Formula; Method; Remark; Common logarithm of the diffusion constant of the solute in cm²/sec
Tl in Cu at 250 °C and −1.5 GPa; PBEsol barriers and modes in the five-frequency model; positive pressure is hydrostatic tension; -19.88